WCu8 (I4/mmm)
functional: HSE12
cell volume: 226.0 Å³
number of atoms in the cell: 18